Within PBEsol, RhRu5 in C2/m, no. 12 is found to have a unit cell volume (Z = 4) of 320.3 Å³.
Within r2SCAN, PtNdSb in P6_3mc, no. 186 is found to have a unit cell volume (Z = 2) of 146.5 Å³.
Within vdW-DF3-opt2, PbGe2S3 in Ama2 is found to have a unit cell volume of 541.4 Å³ and a number of formula units Z of 4.
Within MACE-MPA-0+D3(BJ) (machine-learned potential), CdMgSe2 in P3m1, no. 156 is found to have a unit cell volume of 110.2 Å³ and a number of formula units Z of 1.
mercury telluride in P6_222, no. 180 was studied in r2SCAN+rVV10, where its unit cell volume (Z = 3) equals 186.0 Å³.
TiZrGeS6 in P3m1, no. 156 was studied in rVV10, where its unit cell volume equals 188.6 Å³, its number of formula units Z equals 1 and its volume per atom equals 20.96 Å³.
Within HSE06, Ni2PtMn in C2/m, no. 12 is found to have a unit cell volume of 106.7 Å³ and a number of formula units Z of 2.
Within r2SCANh, CaMg8Cd3S12 in P1 is found to have a unit cell volume (Z = 1) of 572.6 Å³ and a volume per atom of 23.86 Å³.
Within HSE06, TiBaN2 in P4/nmm, no. 129 is found to have a unit cell volume (8 atoms) of 126.5 Å³.
Within r2SCAN, AgLaO in P4/nmm, no. 129 is found to have a unit cell volume of 128.4 Å³ and a number of atoms in the cell of 6.
Within r2SCAN, Cr2VB2 in P4/mbm, no. 127 is found to have a unit cell volume (Z = 2) of 91.00 Å³.
Ir6WTa in P4/mmm, no. 123 was studied in r2SCAN, where its unit cell volume equals 117.3 Å³ and its number of atoms in the cell equals 8.
Within PET-OMAD-S (machine-learned potential), IrCu in P4/mmm, no. 123 is found to have a unit cell volume (2 atoms) of 25.71 Å³.
Within HSE06, NiZnGe2O6 in R3, no. 146 is found to have a unit cell volume (hexagonal axes) of 291.9 Å³ and a number of formula units Z of 3.
PbHfO3 in P4mm was studied in PET-OMAD-S (machine-learned potential), where its unit cell volume (Z = 1) equals 70.20 Å³ and its volume per atom equals 14.04 Å³.
Within r2SCAN, NiCr2O4 in Fd-3m is found to have a unit cell volume (Z = 8) of 569.0 Å³.
hcp cadmium was studied in PBEsol, where its unit cell volume equals 41.01 Å³, its number of atoms in the cell equals 2 and its volume per atom equals 20.51 Å³.
Pb2Sb2O4IBr in Pm, no. 6 was studied in r2SCAN+rVV10, where its unit cell volume (10 atoms) equals 231.4 Å³.
HfCu2Ba2Se3S2 in C2/m, no. 12 was studied in SOGGA, where its unit cell volume equals 450.4 Å³ and its number of atoms in the cell equals 20.
GdLiS2 in I4_1/amd, no. 141 was studied in r2SCAN, where its unit cell volume equals 339.4 Å³ and its number of formula units Z equals 4.
magnesium hafnate in R-3, no. 148 was studied in HSE06, where its unit cell volume (hexagonal axes, 30 atoms) equals 344.6 Å³.
AlV2Nb in I4/mmm, no. 139 was studied in r2SCAN+rVV10, where its unit cell volume equals 239.7 Å³ and its number of formula units Z equals 4.
Within PET-MAD-S 1.6 (machine-learned potential), Al4Au2PtPdCa2 in Amm2, no. 38 is found to have a unit cell volume (Z = 2) of 392.5 Å³ and a volume per atom of 19.63 Å³.
Within PBEsol, Al2InY in P4/mmm, no. 123 is found to have a unit cell volume (4 atoms) of 81.65 Å³.